Within r²SCAN+rVV10, the (110) surface of Cu2In2Te3S (C2) (ending in Cu over Te and, on the other side, ending in Te over In) is found to have a γ_avg of 0.50 J/m² and a tensile surface stress averaged over both faces and all in-plane directions of 0.3 N/m.

Within r²SCAN+rVV10, HfS₄Sn (P2/m, #10) is found to have an elastic stiffness constant C46 of 1.6 GPa.

Within r²SCAN+rVV10 with HSE06 band edges, La substituting for Sr (LaSr) in MgSb₂Sr₂ (Cmc2₁, #36) (4a (0, 0.03, 0), allowed μi giving the lowest defect ΔHf) is found to have a formation energy E_f of the defect with charge +1 for a Fermi level at the top of the valence band of -0.60 eV and a formation energy E_f of the defect with charge 0 for a Fermi level at the top of the valence band of 0.74 eV.

CuF₂MgO (P1, #1) was studied in DFT (r2SCAN), where its formation enthalpy equals -2.57 eV per atom.

Within DFT (r2SCAN), FePdPt (C2/m, #12) is found to have a bulk modulus B0 of 205 GPa.

F₄MnSb (I4₁/amd, #141) was studied in r²SCAN+U and HSE06, where its largest ωLO among the polar modes equals 479 1/cm.

InNbO₄(11-1) (P2/c) on a Rb₂PaF₇(001) (C2/c) substrate was studied in r²SCAN+rVV10, where its work of interfacial separation equals 1.08 J/m², its shortest interatomic distance across the interface equals 2.10 Å and its interface dipole equals 0.928 eV.

Within DFT (r2SCAN), Au₄BiGeSn₂ (I4/mmm, #139) is found to have an avg. Bader vol. (Au) of 25.0 Å³, an avg. Bader vol. (Sn) of 20.5 Å³, an avg. Bader vol. (Ge) of 17.7 Å³ and an avg. Bader vol. (Bi) of 23.9 Å³.

Within r²SCAN+rVV10, Bi₃Cs₃NpSe₈ (R-3m, #166) is found to have a conduction-band effective mass parallel to the ab plane of 7.9 m₀ and a c-axis electron effective mass of 15 m₀.

I₆TeTl₂ (P2₁/c, #14) was studied in r²SCAN+rVV10, where its elastic stiffness constant C46 equals 1.3 GPa.

Ag₂S₄W (P-42m, #111) was studied in r²SCAN+rVV10, where its vibrational free energy F_vib at T = 50 K equals 36 meV/atom, its vibrational free energy F_vib at T = 100 K equals 30 meV/atom, its vibrational free energy F_vib at T = 200 K equals 8 meV/atom, its vibrational free energy F_vib at T = 298 K equals -24 meV/atom, its vibrational free energy F_vib at T = 600 K equals -162 meV/atom and its vibrational free energy F_vib at T = 1000 K equals -405 meV/atom.

N₆Ta₂Y₃ (I4/mmm, #139) was studied in DFT (r2SCAN), where its elastic stiffness constant C11 equals 316 GPa, its elastic stiffness constant C12 equals 168 GPa, its elastic stiffness constant C13 equals 103 GPa, its elastic stiffness constant C33 equals 326 GPa, its elastic stiffness constant C44 equals 68.5 GPa and its elastic stiffness constant C66 equals 139 GPa.

CaZnO2 (Pnma) was studied in DFT (r2SCAN), where its Ca phonon band center equals 230 1/cm, its Zn phonon band center equals 179 1/cm and its O phonon band center equals 382 1/cm.

Within DFT (r2SCAN), Al₂Mn₅Si₃ (P4/m, #83) is found to have a net spin moment of 0.00 μB per atom.

Ni2Si on Ga2AsP(110) was studied in DFT (r2SCAN), where its interface energy equals 1.42 J/m².

Within DFT (r2SCAN), Ga₅La₄Ni₂ (P2/m, #10) is found to have a CIE 1976 lightness of 80, an a* coordinate in CIELAB color space of -2, a b* of 2 and a chroma C* of 3.

A free-standing 2D crystal of S₃Sb₂ was studied in DFT (LDA), where its calculated VBM–CBM gap equals 1.19 eV.

ordered BaIn₁.₅Al₂.₅ (P-4m2, #115) was studied in DFT (r2SCAN), where its real part of the dielectric function at 633 nm equals 0.13 and its imaginary dielectric function ε2(633 nm) equals 32.

Ni₂RhSe₄ (Imma, #74) was studied in hybrid DFT (HSE06), where its calculated VBM–CBM gap equals 0.00 eV.

Mg₂O₆TeZn (R3, #146) (600 K) was studied in DFT (r2SCAN), where its frequency at 50% cumulative lattice thermal conductivity for 100 nm grains equals 77 1/cm and its frequency at 90% cumulative lattice thermal conductivity for 100 nm grains equals 233 1/cm.

Ta2Fe3Sn (P63/mmc) was studied in DFT (r2SCAN), where its formation enthalpy equals -0.03 eV per atom.

Electrons in Pd3Pb2S2 (R-3m) was studied in r²SCAN+SOC (remark: The undoped crystal's own electrons and holes change the coefficient by 10 μV/K or more up to 10²⁰ per cm³ at 300 K, up to 10²¹ at 600 K and up to 10²¹ at 900 K, and the second set's often at heavier doping and lower temperature too. Those values hang on the overlap, and on giving electrons and holes the same relaxation time. r2SCAN can close a real gap), where its maximum power factor divided by relaxation time at room temperature equals 16 ×10¹⁰ W/(m K² s), its maximum power factor divided by relaxation time at 600 K equals 30 ×10¹⁰ W/(m K² s) and its maximum power factor divided by relaxation time at 900 K equals 37 ×10¹⁰ W/(m K² s).

Within DFT (r2SCAN), Cr3FeAs4 (P2/m) (remark: metallic, and in good metals electrons carry most of the heat) is found to have a bulk-to-shear modulus ratio of 1.73, a longitudinal wave velocity of 5.25 km s⁻¹, a transverse elastic wave velocity vt of 3.00 km s⁻¹, a mean sound velocity vm of 3.33 km s⁻¹, a θD of 389 K and a κph,min of 0.96 W/m-K.

CaNiF6 (R-3) was studied in r²SCAN+U, where its specific heat at constant volume at 298 K equals 0.747 J g⁻¹ K⁻¹.